First-principles data

Q: What does r2SCAN give for Al4 La1 Pt2 Si1 (P4/nmm, tetragonal)?
A: The lightness in the CIE L*a*b* color space is 73, the a* (CIELAB colour) is -2, the CIE b* is 1 and the CIE 1976 a,b chroma is 2.

Q: What does r2SCAN give for Cu1 In6 Rh5 (P2/m, monoclinic)?
A: The lightness in the CIE L*a*b* color space is 74, the a* (CIELAB colour) is 2, the CIE b* is 7 and the CIE 1976 a,b chroma is 7.

Q: What does r2SCAN give for B2 Ir5 Mg2 Mo1 (P4/mbm, tetragonal)?
A: The lightness in the CIE L*a*b* color space is 75, the a* (CIELAB colour) is 1, the CIE b* is -3 and the CIE 1976 a,b chroma is 3.

Task: estimate the r2SCAN result for Al4 Rh5 Ti1 (P4/mmm, tetragonal).
Answer: lightness in the CIE L*a*b* color space 74, a* (CIELAB colour) 1, CIE b* 3 and CIE 1976 a,b chroma 3

Q: What does r2SCAN give for Ca1 Rh2 V1 (P4/mmm, tetragonal)?
A: The lightness in the CIE L*a*b* color space is 81, the a* (CIELAB colour) is -3, the CIE b* is 2 and the CIE 1976 a,b chroma is 4.

Task: estimate the r2SCAN result for Ag3 La1 Si2 (C2/m, monoclinic).
Answer: lightness in the CIE L*a*b* color space 74, a* (CIELAB colour) 0.00, CIE b* -2 and CIE 1976 a,b chroma 2

Task: estimate the r2SCAN+rVV10 result for Ba2 Ca1 Sb4 Sn2 (C2/m, monoclinic).
Answer: lightness in the CIE L*a*b* color space 72, a* (CIELAB colour) -3, CIE b* -6 and CIE 1976 a,b chroma 7

Task: estimate the r2SCAN+rVV10 result for Cu2 Ge1 Te4 Tl2 (Fmm2, orthorhombic).
Answer: lightness in the CIE L*a*b* color space 70, a* (CIELAB colour) 2, CIE b* -1 and CIE 1976 a,b chroma 2

Q: What does r2SCAN give for Ac2 Mg1 Yb1 (Fm3̄m, cubic)?
A: The lightness in the CIE L*a*b* color space is 80, the a* (CIELAB colour) is -1, the CIE b* is -8 and the CIE 1976 a,b chroma is 8.

Q: What does r2SCAN give for Mg2Pd5ZnB2 (P4/mbm)?
A: The lightness in the CIE L*a*b* color space is 79, the a* (CIELAB colour) is 4, the CIE b* is 4 and the CIE 1976 a,b chroma is 6.

Q: What does r2SCAN give for WMn2B4 (Immm)?
A: The lightness in the CIE L*a*b* color space is 78, the a* (CIELAB colour) is 1, the CIE b* is 2 and the CIE 1976 a,b chroma is 2.

Q: What does r2SCAN give for Mg1 Rh5 Si2 Y2 (P4/mbm, tetragonal)?
A: The lightness in the CIE L*a*b* color space is 79, the a* (CIELAB colour) is -1, the CIE b* is 14 and the CIE 1976 a,b chroma is 14.

Q: What does r2SCAN give for Ge1 Mg1 Pt5 (P4/mmm, tetragonal)?
A: The lightness in the CIE L*a*b* color space is 82, the a* (CIELAB colour) is -1, the CIE b* is -3 and the CIE 1976 a,b chroma is 3.

Q: What does r2SCAN give for ordered Sc₂Mg₀.₅Zn₂.₅ (P4/mmm, tetragonal)?
A: The lightness in the CIE L*a*b* color space is 78, the a* (CIELAB colour) is 1, the CIE b* is 3 and the CIE 1976 a,b chroma is 3.

Q: What does r2SCAN give for Ag3 Ge1 Sn4 Sr2 (P4̄m2, tetragonal)?
A: The lightness in the CIE L*a*b* color space is 78, the a* (CIELAB colour) is -1, the CIE b* is 0.00 and the CIE 1976 a,b chroma is 1.

Q: What does r2SCAN give for Al (R3̄m, rhombohedral)?
A: The lightness in the CIE L*a*b* color space is 97, the a* (CIELAB colour) is 0.00, the CIE b* is 0.00 and the CIE 1976 a,b chroma is 0.00.

Task: estimate the r2SCAN result for Mn7ZnN2 (P4/mmm).
Answer: lightness in the CIE L*a*b* color space 75, a* (CIELAB colour) 0.00, CIE b* 2 and CIE 1976 a,b chroma 2

Q: What does r2SCAN give for Li4Au5 (I4/mmm)?
A: The lightness in the CIE L*a*b* color space is 85, the a* (CIELAB colour) is 0.00, the CIE b* is 9 and the CIE 1976 a,b chroma is 9.

Q: What does r2SCAN give for Ca1 Se3 Y2 (P3̄m1, trigonal)?
A: The lightness in the CIE L*a*b* color space is 68, the a* (CIELAB colour) is 16, the CIE b* is 49 and the CIE 1976 a,b chroma is 51.

Task: estimate the r2SCAN result for Hf1 Pd6 Y1 (P4/mmm, tetragonal).
Answer: lightness in the CIE L*a*b* color space 81, a* (CIELAB colour) -1, CIE b* -4 and CIE 1976 a,b chroma 4

Q: What does r2SCAN give for YAlGe (P-6m2)?
A: The lightness in the CIE L*a*b* color space is 81, the a* (CIELAB colour) is 1, the CIE b* is 10 and the CIE 1976 a,b chroma is 10.

Q: What does r2SCAN give for Ca3 Pd3 Pt1 (Cmcm, orthorhombic)?
A: The lightness in the CIE L*a*b* color space is 76, the a* (CIELAB colour) is 2, the CIE b* is 3 and the CIE 1976 a,b chroma is 3.

Task: estimate the r2SCAN result for Mg3IrAg2In3 (P-62m).
Answer: lightness in the CIE L*a*b* color space 85, a* (CIELAB colour) 4, CIE b* 1 and CIE 1976 a,b chroma 4

Q: What does r2SCAN give for Ba2 Cu2 Zn3 (C2/m, monoclinic)?
A: The lightness in the CIE L*a*b* color space is 81, the a* (CIELAB colour) is 0.00, the CIE b* is 3 and the CIE 1976 a,b chroma is 3.

Q: What does r2SCAN give for Ir1 Ni4 Zr1 (F4̄3m, cubic)?
A: The lightness in the CIE L*a*b* color space is 81, the a* (CIELAB colour) is -4, the CIE b* is 4 and the CIE 1976 a,b chroma is 6.

Task: estimate the r2SCAN result for Ga12 La2 Ni1 (P4/nbm, tetragonal).
Answer: lightness in the CIE L*a*b* color space 81, a* (CIELAB colour) 1, CIE b* -2 and CIE 1976 a,b chroma 2

Task: estimate the r2SCAN result for Cu5GaGe (Cmcm).
Answer: lightness in the CIE L*a*b* color space 80, a* (CIELAB colour) 4, CIE b* 3 and CIE 1976 a,b chroma 5

Q: What does r2SCAN give for Pd1 Pt1 Zn1 (Cm, monoclinic)?
A: The lightness in the CIE L*a*b* color space is 83, the a* (CIELAB colour) is -1, the CIE b* is 4 and the CIE 1976 a,b chroma is 4.

Q: What does r2SCAN give for Ba2 Ga4 In1 Pd3 (P4̄m2, tetragonal)?
A: The lightness in the CIE L*a*b* color space is 83, the a* (CIELAB colour) is -4, the CIE b* is 10 and the CIE 1976 a,b chroma is 11.

Q: What does r2SCAN give for Ca5Al (Cmmm)?
A: The lightness in the CIE L*a*b* color space is 85, the a* (CIELAB colour) is -4, the CIE b* is 11 and the CIE 1976 a,b chroma is 12.

Q: What does r2SCAN give for Al7 La3 Zn2 (R3̄m, rhombohedral)?
A: The lightness in the CIE L*a*b* color space is 84, the a* (CIELAB colour) is 0.00, the CIE b* is 1 and the CIE 1976 a,b chroma is 1.

Q: What does r2SCAN give for B6 Mo1 Sc2 (P6/mmm, hexagonal)?
A: The lightness in the CIE L*a*b* color space is 75, the a* (CIELAB colour) is 3, the CIE b* is 0.00 and the CIE 1976 a,b chroma is 3.